We ran r²SCAN+U and HSE06 on SmVO3 (space group Pnma) and found that its highest polar longitudinal frequency is 716 cm-1.
We ran r2SCAN meta-GGA on MgZn₂P₂ (space group P3̄m1) and found that its highest polar longitudinal frequency is 344 cm-1.
We ran r2SCAN meta-GGA on Ca₅VN₅ (space group Pbcm) and found that its highest polar longitudinal frequency is 820 cm-1.
When LiYF₄ (space group I4₁/a) is calculated with r2SCAN meta-GGA, the highest polar longitudinal frequency is 587 cm-1.